Calculated properties

Within r2SCAN meta-GGA, ZnAlON (No. 156) is found to have a unit-cell volume (4 atoms) of 43.84 Å³.

Sn4S2SeTe (No. 8) was studied in PET-OMAD-S (machine-learned potential), where its unit-cell volume equals 417.8 Å³ and its number of formula units Z equals 2.

Sn3SeTe2 (P-3m1) was studied in r2SCAN meta-GGA, where its unit-cell volume (6 atoms) equals 183.3 Å³.

TlCoPuCl6 (No. 9) was studied in r²SCAN+U, where its unit-cell volume (36 atoms) equals 1107 Å³.

PtNiRu2 (P4mm) was studied in r2SCAN meta-GGA, where its unit-cell volume equals 53.00 Å³ and its number of formula units Z equals 1.

Within PET-OMAD-S (machine-learned potential), CaCuPtGe2 (No. 119) is found to have a unit-cell volume (10 atoms) of 177.4 Å³ and a volume per atom of 17.74 Å³.

MgYCu2 (No. 194) was studied in DFT (PBEsol), where its unit-cell volume (Z = 2) equals 144.7 Å³ and its volume per atom equals 18.09 Å³.

SrAuP (No. 71) was studied in r2SCAN meta-GGA, where its unit-cell volume (12 atoms) equals 278.2 Å³ and its volume per atom equals 23.18 Å³.

Within r2SCAN meta-GGA, AlCuS2 (No. 166) is found to have a unit-cell volume (hexagonal axes, Z = 3) of 221.4 Å³.

WIr2 (No. 12) was studied in r2SCAN meta-GGA, where its unit-cell volume equals 176.0 Å³, its number of atoms in the cell equals 12 and its volume per atom equals 14.67 Å³.

Within mBEEF, Nb4Co4Ga2BiSb (No. 82) is found to have a unit-cell volume (Z = 2) of 389.9 Å³.

La2Cu8Zn9 (R-3m) was studied in r2SCAN meta-GGA, where its unit-cell volume (hexagonal axes) equals 867.0 Å³ and its number of formula units Z equals 3.

CuAuZnGeS4 (No. 82) was studied in r²SCAN0, where its unit-cell volume equals 315.4 Å³ and its number of formula units Z equals 2.

Within r2SCAN meta-GGA, Se2S (No. 5) is found to have a unit-cell volume (18 atoms) of 514.6 Å³.

Zr2GeSiO8 (No. 6) was studied in MACE-MPA-0 (machine-learned potential), where its unit-cell volume equals 132.4 Å³, its number of atoms in the cell equals 12 and its volume per atom equals 11.03 Å³.

pyrite-type RhSe2 (No. 205) was studied in MS2, where its unit-cell volume equals 216.5 Å³ and its number of formula units Z equals 4.

Ti4Cu (I4/m) was studied in DFT (PBEsol), where its unit-cell volume equals 155.1 Å³ and its number of atoms in the cell equals 10.

Within DFT (PBEsol), Mg3ZnO4 (No. 47) is found to have a unit-cell volume of 75.51 Å³ and a number of formula units Z of 1.

Within r²SCAN-L, Zr3Ru6Sn2Ge (Immm) is found to have a unit-cell volume of 393.7 Å³ and a number of formula units Z of 2.

Within r2SCAN meta-GGA, KCoO2 (No. 129) is found to have a unit-cell volume of 113.3 Å³, a number of atoms in the cell of 8 and a volume per atom of 14.16 Å³.

Within r²SCAN+D3(BJ), As4S7 (No. 2) is found to have a unit-cell volume of 531.2 Å³, a number of atoms in the cell of 22 and a volume per atom of 24.14 Å³.

Within vdW-DF2, Ba2ScAsS2O4 (No. 139) is found to have a unit-cell volume of 366.2 Å³ and a number of atoms in the cell of 20.

MoWSi2C4 (No. 156) was studied in PET-OMAD-S (machine-learned potential), where its unit-cell volume equals 91.65 Å³ and its number of atoms in the cell equals 8.

MnFe3 (No. 225) was studied in r2SCAN meta-GGA, where its unit-cell volume (16 atoms) equals 200.5 Å³.